{"compound": "CeIO₂Sr", "space_group": "Cmcm, #63", "method": "r²SCAN+U", "n-type DOS effective mass [m₀]": 1.5, "electron effective density of states (Nc) at 300 K [cm⁻³]": 4.4e+19, "ΔE to next CB (same spin) [eV]": 0.04, "separation between the spin-up and spin-down conduction band minima [eV]": 0.03, "valence-band hole effective mass [m₀]": 28, "hole density-of-states effective mass [m₀]": 9.1}